Calculated properties

Q: What does r2SCAN linear response, mean field give for cubic Mn$_{2}$RhPt (Fm-3m, #225) (transition: Curie)?
A: The mean-field Curie temperature by linear response is 531 K.

Q: What does PBE+U linear response, mean field give for MnSe (P-43m) (transition: Curie)?
A: The mean-field Curie temperature by linear response is 887 K.